At the r²SCAN level, Ba8CuGa2 (space group C2/m) shows an energy above hull of 34 meV/atom, a cohesive energy of 2.51 eV/atom, a states at Fermi level of 0.63 per eV per atom, an unenhanced Sommerfeld coefficient of 16.3 mJ/(mol K²) and a density of 4.53 g/cm³. According to r2SCAN+rVV10, monoclinic La₄PtPSe₂ (space group P2/m, no. 10) has an energy above hull of 73 meV/atom, a cohesive energy of 5.88 eV/atom, a states at Fermi level of 0.72 per eV per atom, an unenhanced Sommerfeld coefficient of 13.60 mJ/(mol K²), a density of 6.96 g/cm³ and a formation energy with spin-orbit coupling of -1.870 eV/atom. At the r²SCAN level, orthorhombic YZrRu₆B₄ (space group Pmmm, no. 47) shows an energy above hull of 31 meV/atom, a cohesive energy of 6.54 eV/atom, a states at Fermi level of 0.73 per eV per atom, an unenhanced Sommerfeld coefficient of 20.6 mJ/(mol K²) and a density of 8.95 g/cm³. According to r²SCAN, monoclinic La₂Fe₂Si₂N (space group C2/m, no. 12) has an energy above hull of 73 meV/atom, a cohesive energy of 5.23 eV/atom, a states at Fermi level of 0.38 per eV per atom, an unenhanced Sommerfeld coefficient of 6.23 mJ/(mol K²) and a density of 6.00 g/cm³. At the r²SCAN level, rhombohedral B₁₃C₂ (space group R3̄m, no. 166) shows an energy above hull of 0.0 meV/atom, a cohesive energy of 6.47 eV/atom, a states at Fermi level of 0.22 per eV per atom, an unenhanced Sommerfeld coefficient of 7.8 mJ/(mol K²) and a density of 2.46 g/cm³. When B6.5C (alloy, R-3m) is measured, the density is 2.44 g/cm³ (X-ray). At the r²SCAN level, tetragonal LaMgPtGe₂ (space group I4̄m2, no. 119) shows an energy above hull of 0.0 meV/atom, a cohesive energy of 4.71 eV/atom, a states at Fermi level of 0.26 per eV per atom, an unenhanced Sommerfeld coefficient of 3.05 mJ/(mol K²), a density of 8.35 g/cm³ and a formation energy with spin-orbit coupling of -0.883 eV/atom. At the r²SCAN level, tetragonal Sr₂Rh₄GaAs₃ (space group P4̄m2, no. 115) shows an energy above hull of 51 meV/atom, a cohesive energy of 4.52 eV/atom, a states at Fermi level of 0.49 per eV per atom, an unenhanced Sommerfeld coefficient of 11.5 mJ/(mol K²) and a density of 7.89 g/cm³. According to r²SCAN, tetragonal Sc₂Cu₄As₅ (space group I4/mmm, no. 139) has an energy above hull of 31 meV/atom, a cohesive energy of 4.01 eV/atom, a states at Fermi level of 0.33 per eV per atom, an unenhanced Sommerfeld coefficient of 8.6 mJ/(mol K²) and a density of 6.60 g/cm³. According to r²SCAN, triclinic Ni₇PdPt₄ (space group P1̄, no. 2) has an energy above hull of 41 meV/atom, a cohesive energy of 5.01 eV/atom, a states at Fermi level of 1.06 per eV per atom, an unenhanced Sommerfeld coefficient of 30.0 mJ/(mol K²), a density of 14.06 g/cm³ and a formation energy with spin-orbit coupling of -0.056 eV/atom. At the r²SCAN level, tetragonal Ru₂ZrIn (space group P4/mmm, no. 123) shows an energy above hull of 17 meV/atom, a cohesive energy of 5.63 eV/atom, a states at Fermi level of 0.55 per eV per atom, an unenhanced Sommerfeld coefficient of 5.16 mJ/(mol K²) and a density of 10.16 g/cm³. At the r²SCAN level, tetragonal Hf₂NiPdCu₂Al₂ (space group P4̄m2, no. 115) shows an energy above hull of 21 meV/atom, a cohesive energy of 5.11 eV/atom, a states at Fermi level of 0.37 per eV per atom, an unenhanced Sommerfeld coefficient of 6.96 mJ/(mol K²), a density of 9.83 g/cm³ and a formation energy with spin-orbit coupling of -0.555 eV/atom. According to r²SCAN, cubic Sc₃ZnC (space group Pm3̄m, no. 221) has an energy above hull of 9 meV/atom, a cohesive energy of 4.75 eV/atom, a states at Fermi level of 0.59 per eV per atom, an unenhanced Sommerfeld coefficient of 6.95 mJ/(mol K²) and a density of 3.89 g/cm³. At the r²SCAN level, tetragonal Cu₄ScS₄ (space group I4̄2m, no. 121) shows an energy above hull of 118 meV/atom, a cohesive energy of 4.19 eV/atom, a states at Fermi level of 0.64 per eV per atom, an unenhanced Sommerfeld coefficient of 13.59 mJ/(mol K²) and a density of 4.42 g/cm³. According to r²SCAN, MgNi2In (space group P4/mmm) has an energy above hull of 39 meV/atom, a cohesive energy of 3.52 eV/atom, a states at Fermi level of 0.58 per eV per atom, an unenhanced Sommerfeld coefficient of 5.48 mJ/(mol K²) and a density of 7.41 g/cm³. According to r²SCAN, cubic Zr₆Ni₁₆Ge₇ (space group Fm3̄m, no. 225) has an energy above hull of 0.0 meV/atom, a cohesive energy of 5.28 eV/atom, a states at Fermi level of 0.58 per eV per atom, an unenhanced Sommerfeld coefficient of 39.4 mJ/(mol K²) and a density of 8.56 g/cm³. At the r²SCAN level, tetragonal Zn₁₁In (space group I4₁/amd, no. 141) shows an energy above hull of 38 meV/atom, a cohesive energy of 1.51 eV/atom, a states at Fermi level of 0.23 per eV per atom, an unenhanced Sommerfeld coefficient of 6.4 mJ/(mol K²) and a density of 7.28 g/cm³. According to r2SCAN+rVV10, Tl2PtI5 (space group Fmmm) has an energy above hull of 111 meV/atom, a cohesive energy of 2.62 eV/atom, a states at Fermi level of 0.06 per eV per atom, an unenhanced Sommerfeld coefficient of 1.20 mJ/(mol K²), a density of 6.56 g/cm³ and a formation energy with spin-orbit coupling of -0.310 eV/atom. At the r²SCAN level, tetragonal Sr₂EuTl₃ (space group P4/mmm, no. 123) shows an energy above hull of 2 meV/atom, a cohesive energy of 2.52 eV/atom, a states at Fermi level of 0.58 per eV per atom, an unenhanced Sommerfeld coefficient of 8.28 mJ/(mol K²), a density of 7.96 g/cm³ and a formation energy with spin-orbit coupling of -0.575 eV/atom. At the r²SCAN level, Ho2Au2Sn (space group P42/mnm) (remark: 4f levels left out) shows an energy above hull of 39 meV/atom, a states at Fermi level of 0.30 per eV per atom, an unenhanced Sommerfeld coefficient of 3.60 mJ/(mol K²), a density of 12.27 g/cm³ and a formation energy with spin-orbit coupling of -0.945 eV/atom. At the r²SCAN level, tetragonal Ba₂Au₄In₃Bi (space group P4̄m2, no. 115) shows an energy above hull of 65 meV/atom, a cohesive energy of 3.35 eV/atom, a states at Fermi level of 0.61 per eV per atom, an unenhanced Sommerfeld coefficient of 14.3 mJ/(mol K²), a density of 9.83 g/cm³ and a formation energy with spin-orbit coupling of -0.620 eV/atom. According to r²SCAN, hexagonal Au₆Zn₆Ga (space group P6/mmm, no. 191) has an energy above hull of 93 meV/atom, a cohesive energy of 2.61 eV/atom, a states at Fermi level of 0.25 per eV per atom, an unenhanced Sommerfeld coefficient of 7.7 mJ/(mol K²), a density of 12.84 g/cm³ and a formation energy with spin-orbit coupling of -0.135 eV/atom. At the r²SCAN level, tetragonal Cu₁₂Al₃Si (space group P4/mmm, no. 123) shows an energy above hull of 16 meV/atom, a cohesive energy of 4.04 eV/atom, a states at Fermi level of 0.28 per eV per atom, an unenhanced Sommerfeld coefficient of 10.6 mJ/(mol K²) and a density of 7.57 g/cm³. At the r²SCAN level, cubic Nb₆CoRu (space group Pm3̄, no. 200) shows an energy above hull of 41 meV/atom, a cohesive energy of 6.33 eV/atom, a states at Fermi level of 0.69 per eV per atom, an unenhanced Sommerfeld coefficient of 12.96 mJ/(mol K²) and a density of 8.93 g/cm³. At the r²SCAN level, orthorhombic CaPd₆Sn₆ (space group Immm, no. 71) shows an energy above hull of 41 meV/atom, a cohesive energy of 4.10 eV/atom, a states at Fermi level of 0.43 per eV per atom, an unenhanced Sommerfeld coefficient of 13.3 mJ/(mol K²), a density of 9.15 g/cm³ and a formation energy with spin-orbit coupling of -0.535 eV/atom.